Simulation summary

With r²SCAN+rVV10, we obtain for Ag$_{2}$BaSiSe$_{4}$ (I$\bar{4}$2m, tetragonal) a cell volume (16 atoms) of 411.2 Å³.
With r2SCAN, we obtain for Tc$_{4}$Mo$_{4}$Zr (I4/mmm, tetragonal) a conventional cell volume (18 atoms) of 281.3 Å³.
With r2SCAN, we obtain for V$_{6}$Sc$_{4}$C$_{9}$ (P2/m, monoclinic) a conventional cell volume of 201.0 Å³ and a number of atoms in the cell of 19.
With r²SCAN+rVV10, we obtain for RuTi$_{2}$ (Cmcm, orthorhombic) a unit cell volume (Z = 4) of 181.3 Å³.
With r2SCAN, we obtain for Be$_{4}$HgTe$_{4}$Se (R3m, rhombohedral) a volume of the conventional unit cell (hexagonal axes, 30 atoms) of 715.2 Å³ and a volume per atom of 23.84 Å³.
Calculations on SrZrSe3 (Pnma) with HSEsol yield a unit cell volume of 502.6 Å³ and a number of formula units Z of 4.
With PET-OMat-S (machine-learned potential), we obtain for WMoY$_{5}$S$_{12}$ (C2, monoclinic) a conventional cell volume (Z = 2) of 868.9 Å³.
Calculations on Fe$_{2}$CuSr$_{3}$O$_{9}$ (P$\bar{3}$m1, trigonal) with r²SCAN+U yield a volume of the conventional unit cell of 169.3 Å³, a number of atoms in the cell of 15 and a volume per atom of 11.29 Å³.
With r2SCAN, we obtain for Ru$_{2}$RhSr$_{6}$O$_{12}$ (C2/m, monoclinic) a unit cell volume (Z = 2) of 575.8 Å³ and a volume per atom of 13.71 Å³.
Calculations on HgBe$_{4}$Ta$_{2}$Hf$_{10}$Si$_{8}$Te$_{4}$ (C2/m, monoclinic) with r²SCAN+rVV10 yield a volume of the unit cell of 1097 Å³, a number of formula units Z of 2 and a volume per atom of 18.92 Å³.
With r2SCAN, we obtain for Ca4Cd (P-1) a unit-cell volume of 185.4 Å³ and a number of formula units Z of 1.
Calculations on Ag$_{4}$SrSb$_{2}$ (R$\bar{3}$m, rhombohedral) with r2SCAN yield a volume of the conventional unit cell (hexagonal axes, 21 atoms) of 494.1 Å³ and a volume per atom of 23.53 Å³.
Calculations on Ga$_{2}$MnZr (Cmmm, orthorhombic) with PBEsol yield a unit cell volume (Z = 4) of 252.4 Å³.
With r2SCAN, we obtain for FeCoS$_{3}$ (Cmc2$_{1}$, orthorhombic) a conventional cell volume (Z = 4) of 267.8 Å³.
Calculations on delta-WN (P-6m2) with r2SCAN yield a volume of the conventional unit cell of 20.50 Å³ and a number of atoms in the cell of 2.
Calculations on Bi$_{3}$AuNi (C2/m, monoclinic) with r2SCAN yield a unit cell volume of 489.0 Å³, a number of formula units Z of 4 and a volume per atom of 24.45 Å³.
Calculations on PdIr (P4/mmm, tetragonal) with r2SCAN yield a volume of the unit cell (2 atoms) of 29.06 Å³ and a volume per atom of 14.53 Å³.
Calculations on Pt2CoAl3 (P4/mmm) with PBEsol yield a volume of the unit cell of 79.60 Å³, a number of formula units Z of 1 and a volume per atom of 13.27 Å³.
With PBEsol, we obtain for Lu$_{7}$YC$_{3}$N (Cm, monoclinic) a volume of the conventional unit cell (24 atoms) of 471.5 Å³.
Calculations on TiSrF$_{6}$ (R$\bar{3}$, rhombohedral) with r2SCAN yield a unit cell volume (hexagonal axes) of 456.2 Å³ and a number of atoms in the cell of 24.
Calculations on GaAu$_{6}$Sr$_{4}$Si (Fmm2, orthorhombic) with HSE06 yield a unit cell volume (Z = 4) of 1210 Å³.
With r2SCAN, we obtain for PtCs$_{2}$F$_{6}$ (P$\bar{3}$m1, trigonal) a unit-cell volume (9 atoms) of 167.4 Å³ and a volume per atom of 18.60 Å³.
With r²SCAN+rVV10, we obtain for C$_{12}$H$_{14}$N$_{2}$O (P2$_{1}$, monoclinic) a unit cell volume (58 atoms) of 520.8 Å³.
Calculations on CuLaCa$_{2}$ (P4mm, tetragonal) with PET-MAD-S 1.6 (machine-learned potential) yield a unit cell volume of 127.0 Å³ and a number of formula units Z of 1.